| Crystal | Symmetry | measured | Theory | Result |
|---|---|---|---|---|
| Eu2MgPd2 | Immm | - | DFT-PBE | mean atomic volume 24.3 Å^3/atom |
| zinc blende cadmium(II) telluride | F-43m | electron mobility 1050 cm²/(V s) (zincblende, 300 K, high purity), hole mobility 100 cm²/(V s) (maximum value) | PBEsol on HSE06 bands+SOC | electron mobility (directional average, 300 K) 1286 cm² V⁻¹ s⁻¹; longitudinal electron mobility (parallel to stress, 300 K) 1286 cm² V⁻¹ s⁻¹; electron mobility μ_e at 300 K averaged over directions normal to the stress axis 1286 cm² V⁻¹ s⁻¹; orientation-averaged mobility of holes at 300 K 101.0 cm² V⁻¹ s⁻¹; μ_p (∥ stress, 300 K) 101.0 cm² V⁻¹ s⁻¹; 300 K mobility of holes averaged over directions perpendicular to the stress 101.0 cm² V⁻¹ s⁻¹ |
| Al4Sb3As | Amm2 | - | DFT-PBE | lowest ω_opt(Γ) (< 0 if imaginary) 50.63 1/cm |
| body-centered cubic rhenium | - | Re (P63/mmc): density 21.021 g/cm³ (initial density of shock-test sample) | DFT-PBEsol | density 21.05 g cm⁻³; mean nearest-neighbour distance 2.672 Å; lattice parameter a 3.086 Å; shortest distance between rhenium and a neighbouring atom 2.672 Å |